Simulation summary

1. MgHgS2 (space group #115), +1% (001) biaxial strain: PBEsol lattice constant a 4.154 Å, lattice constant c 5.562 Å, density 5.000 g/cm³, mean distance to the nearest neighbour 2.476 Å, shortest distance from Hg to its first shell of neighbours 2.550 Å, longest distance from Hg to its first shell of neighbours 2.550 Å